| Compound | Symmetry | System | Functional | Result |
|---|---|---|---|---|
| Ca2Ni4AgSb3 | P-4m2 | same cell size and shape as Ca2Pd4AgSb3 | PBEsol+DMFT | electronic specific-heat coefficient γ 28.80 mJ/(mol K²) |
| Sr3HgHf2Zr2O12 | P1 | element: Hg | r2SCAN, harmonic, at constant volume | CV(298 K) from r2SCAN harmonic phonons 410 J/(mol K) |
| CoPtAl2 | P21 | - | PBEsol+DMFT | electronic specific-heat coefficient γ 12.908 mJ/(mol K²) |
| Rb2YZn3F12 | R-3m | - | r2SCAN | energy above hull (E_hull) 46 meV/atom; cohesive energy per atom 4.11 eV per atom; total density of states (TDOS) at EF 0.19 per eV per atom; unrenormalized Sommerfeld coefficient γ0 8.3 mJ/(mol K²); volumetric mass density 3.92 g cm⁻³ |